Simulation summary

Q: What does HSE06 with spin-orbit coupling give for CsPbH3 (Pm-3m)?
A: The computed bandgap energy is 0.27 eV.

Q: What does GW (G0W0@r²SCAN) give for Hg₂ZnTe₃ (mercury zinc telluride) (Cc)?
A: The computed bandgap energy is 0.57 eV.

Task: estimate the r²SCAN result for Sr₂Ni₄Ga₃Si (strontium nickel gallium silicide) (P4̄m2).
Answer: computed bandgap energy 0.00 eV

Task: estimate the LC-ωPBE result for Rh₃CoSb₄S₄ (R3).
Answer: computed bandgap energy 5.75 eV

Task: estimate the HSE result for MoAs2 (C2/m) (at 5 GPa).
Answer: computed bandgap energy 0.00 eV
As measured, MoAs2 (C2/m) at ambient pressure has a band gap of 0 eV (a metal, no gap).

Q: What does HSE give for YMnTe₃ (yttrium manganese telluride) (P2₁/m)?
A: The computed bandgap energy is 0.00 eV.

Task: estimate the r²SCAN result for La₂SrSb₅Se₄S₈ (P1).
Answer: computed bandgap energy 0.00 eV

Task: estimate the MS0 result for La₂Mo₂Al₂C (lanthanum molybdenum aluminum carbide) (C2/m).
Answer: computed bandgap energy 0.00 eV

Q: What does HSEsol give for a (001)-oriented surface of InRbPo (Cmcm) (13.8 Å thick layer)?
A: The computed bandgap energy is 0.64 eV.

Task: estimate the HSE result for Ag₂BeSnS₄ (silver beryllium tin sulfide) (I4̄2m).
Answer: computed bandgap energy 1.46 eV

Task: estimate the DFT-LDA result for CaCu2Se2 (P-3m1).
Answer: computed bandgap energy 0.45 eV

Q: What does G0W0 with spin-orbit coupling give for SiSe2 (I-42d)?
A: The computed bandgap energy is 3.53 eV.
Measurements on SiSe2 (phase not stated) find a band gap of 2.4 eV.

Q: What does HSE give for a (001)-oriented surface of Ba₅Sb₄ (barium antimonide) (Cmce) (4.5 Å thick layer)?
A: The computed bandgap energy is 1.08 eV.

Q: What does r²SCAN give for Sc2VPd9 (P4/mmm)?
A: The computed bandgap energy is 0.00 eV.

Task: estimate the r²SCAN result for NaPbPdF6 (P42nm).
Answer: computed bandgap energy 0.81 eV

Task: estimate the r²SCAN result for the Mo-Ni-Cu compound MoNi₂Cu (I4/mmm) (keeping the MoPd₂Cu lattice).
Answer: computed bandgap energy 0.00 eV

Task: estimate the HSE result for Ba₂ScO₃ (barium scandium oxide) (Immm) ([001] axis strained uniaxially by +1.5%).
Answer: computed bandgap energy 0.00 eV

Q: What does HSE give for AlB₄N₃P₂ (R3m)?
A: The computed bandgap energy is 1.26 eV.

Task: estimate the HSE result for KBiZn₂Cl₈ (potassium bismuth zinc chloride) (R3̄).
Answer: computed bandgap energy 4.49 eV

Task: estimate the HSE result for SrCoO₃ (strontium cobalt oxide) (C222₁).
Answer: computed bandgap energy 2.23 eV

Q: What does r²SCAN give for BaSrAgGe (F-43m)?
A: The computed bandgap energy is 0.00 eV.

Task: estimate the GGA-PBEsol result for Sc2InYN4 (P2/m).
Answer: computed bandgap energy 0.71 eV

Q: What does HSE give for NaAgPdSe₂ (sodium silver palladium selenide) (C2/m)?
A: The computed bandgap energy is 1.39 eV.

Task: estimate the HSE result for C12H18MoS6 (P-1).
Answer: computed bandgap energy 1.71 eV